Computed values

tetragonal Zn2HfSr (P4/mmm, no. 123) | SevenNet-0 (machine-learned potential) | volume of the conventional unit cell (Z = 1) 92.77 Å³
tetragonal TiZrSn2O6 (P4mm, no. 99) | LDA+U (remark: doubtful: it relaxed to a cell whose proportions differ from the given one's by over 8%) | cell volume V 131.5 Å³ | number of atoms in the cell 10
cubic PtRbCsI6 (F-43m, no. 216) | PET-MAD-S 1.6 (machine-learned potential) | cell volume 1491 Å³ | number of formula units Z 4
orthorhombic CuTi (Pnma, no. 62) | PET-OMAD-S (machine-learned potential) | volume of the conventional unit cell (8 atoms) 110.3 Å³
orthorhombic AuLaTe2 (Pnnm, no. 58) | BEEF-vdW | cell volume 287.7 Å³ | number of formula units Z 2 | volume per atom 35.97 Å³
tetragonal AgKI2 (I4/mcm, no. 140) | GGA-PBEsol | unit cell volume (Z = 4) 528.2 Å³
orthorhombic SnTe2 (Pnnm, no. 58) | GGA-PBEsol | cell volume V (Z = 2) 200.1 Å³
triclinic C12H10Cl2N2O6 (P-1, no. 2) | r²SCAN+rVV10 | unit cell volume 305.9 Å³ | number of atoms in the cell 32
monoclinic Ge3P7Se3 (P21, no. 4) | r²SCAN+rVV10 | volume of the unit cell 1145 Å³ | number of formula units Z 4
hexagonal TiSiC2 (P63mc, no. 186) | GGA-PBEsol | volume of the conventional unit cell 92.37 Å³ | number of atoms in the cell 8
Y3N (R-3) | r²SCAN | volume of the unit cell (hexagonal axes, Z = 6) 586.1 Å³
triclinic C4H5N3Se (P-1, no. 2) | rVV10 | unit cell volume 282.7 Å³ | number of atoms in the cell 26
orthorhombic Co2CrVSi2 (Pmc21, no. 26) | r²SCAN | unit cell volume 144.7 Å³ | number of atoms in the cell 12 | volume per atom 12.06 Å³
hexagonal SnO2 (P6222, no. 180) | SevenNet-l3i5+D3(BJ) (machine-learned potential) | conventional cell volume 208.9 Å³ | number of atoms in the cell 9 | volume per atom 23.21 Å³
orthorhombic ordered Ti4Al2.5Ga0.5 (Immm, no. 71) | SevenNet-0 (machine-learned potential) | unit cell volume 465.3 Å³ | number of atoms in the cell 28
monoclinic Cd2SrK2Te4 (C2/m, no. 12) | PET-OMat-S (machine-learned potential) | volume of the conventional unit cell 679.3 Å³ | number of atoms in the cell 18
orthorhombic In2ZnSe4 (Aem2, no. 39) | PET-MAD-S 1.6 (machine-learned potential) | cell volume 767.6 Å³ | number of formula units Z 4 | volume per atom 27.41 Å³
orthorhombic FeMgO4 (Pnc2, no. 30) | r²SCAN | unit cell volume 118.3 Å³ | number of formula units Z 2
tetragonal Rh4Mg8Ca2Na (I4/mmm, no. 139) | r²SCAN | cell volume V 1168 Å³ | number of formula units Z 4
YGa2 (P6/mmm) | vdW-DF-cx | volume of the conventional unit cell (3 atoms) 61.06 Å³
cubic FeNi (Pm-3m, no. 221) | GGA-PBE | unit cell volume (Z = 1) 23.20 Å³ | volume per atom 11.60 Å³
RuIrO4 (I41md) | GGA-PBEsol | conventional cell volume 249.4 Å³ | number of atoms in the cell 24
TiCoPtGa (I-4m2) | GGA-PBEsol | unit-cell volume 106.8 Å³ | number of atoms in the cell 8 | volume per atom 13.35 Å³
trigonal WBaON2 (P31, no. 144) | r²SCAN | unit cell volume (15 atoms) 210.3 Å³ | volume per atom 14.02 Å³
C8H10N2 (P21/c) | HSE06+D3(BJ) | volume of the unit cell (40 atoms) 354.8 Å³
rhombohedral HfZr4CN4 (R3m, no. 160) | MACE-MPA-0 (machine-learned potential) | unit cell volume (hexagonal axes, 30 atoms) 368.3 Å³
rhombohedral MnSi2Te4 (R-3m, no. 166) | r²SCAN+rVV10 | conventional cell volume (hexagonal axes) 537.8 Å³ | number of atoms in the cell 21
Be12Fe (I4/mmm) | GGA-PBE | cell volume 210.8 Å³ | number of atoms in the cell 26 | volume per atom 8.106 Å³
Hf2Fe2Ir2AlGa (P-4m2) | PET-OMat-S (machine-learned potential) | unit cell volume 236.1 Å³ | number of formula units Z 2
orthorhombic Ga2K2O2TeS (Pmm2, no. 25) | SevenNet-0 (machine-learned potential) | unit cell volume (Z = 1) 188.6 Å³
orthorhombic InZn2AsN4 (Pmn21, no. 31) | PET-MAD-S 1.6 (machine-learned potential) | unit-cell volume (16 atoms) 197.7 Å³
orthorhombic Ta3CAs (Cmcm, no. 63) | r²SCAN | unit cell volume 293.2 Å³ | number of formula units Z 4